Calculations on Ta4Cu3 (P6/mmm) with r2SCAN+SOC yield a unit cell volume (7 atoms) of 105.9 Å³ and a volume per atom of 15.13 Å³.
Calculations on Y7Ni5In6Ge3 (P-6) with r2SCAN yield a unit cell volume (Z = 1) of 433.9 Å³ and a volume per atom of 20.66 Å³.